## MnCrO(AsO4) in C2/c, monoclinic
r²SCAN results
volume of the conventional unit cell (Z = 4): 378.9 Å³

## AuAg3 in Cmmm, orthorhombic
revPBE results
volume of the conventional unit cell (8 atoms): 149.4 Å³

## ordered Zn2Ge0.5Si0.5O4 in I-4, tetragonal
GGA-PBEsol results
volume of the conventional unit cell (28 atoms): 327.1 Å³

## AgTe5 in Cmcm, orthorhombic
r²SCAN results
volume of the conventional unit cell (24 atoms): 719.0 Å³
volume per atom: 29.96 Å³